DFT results

Formula & Symmetry & Theory & Interlayer distance in the bulk crystal [Å] & Distance of closest approach between atoms of different layers [Å] \\
\hline
Sr$_{6}$IrZn & C2/m & r²SCAN+rVV10 & 6.47 & 4.41 \\